At the DFT-LDA level, the InCo2U2 (100) surface in P4/mbm (11.0 Å thin film) (remark: doubtful: it includes the strain energy of another functional's geometry) shows a surface energy per unit area of 2.01 J/m^2.
According to r2SCAN+rVV10, the (13-1) surface of Nb3Ge5As in C2 has a surface energy per unit area of 1.54 J/m^2.
According to r2SCAN meta-GGA, the GaMn2Mg (100) surface in I4/mmm has a surface energy per unit area of 1.21 J/m^2.
According to r2SCAN meta-GGA, the (101) surface of Fe5AlSi4 in P4/mmm (8.1 Å film) (remark: doubtful: this method may have relaxed the cell to another structure than the given one) has a surface energy per unit area of 2.57 J/m^2.